| crystal | space group | functional | mean interband ε2 from 800 to 2500 nm |
|---|---|---|---|
| MgAg$_6$In | #123 | r²SCAN | 24 |
| BaLa$_3$Te$_4$ | #65 | r2SCAN+rVV10 | 2.7 |
| La$_2$Ni$_4$PdAs$_3$ | #115 | r²SCAN | 25 |
| La$_5$Sb$_2$NSe | #123 | r2SCAN+rVV10 | 18 |
| Nb$_4$WGe$_3$ | #140 | r²SCAN | 37 |
| Y$_3$PdCd$_3$Ge$_2$ | #189 | r²SCAN | 25 |
| Pd$_3$Te$_2$ | #155 | r²SCAN | 37 |
| NbWNi$_6$ | #25 | r²SCAN | 34 |